Simulation summary

At the LDA level, monoclinic CaMnBr₆ (C2) (remark: doubtful: it includes the strain energy of another functional's geometry) shows a ΔHf of -1.49 eV per atom.
According to r2SCAN, Hf3Co2Si3 (Cmcm) has a net magnetic moment μ of 0.16 μB per atom.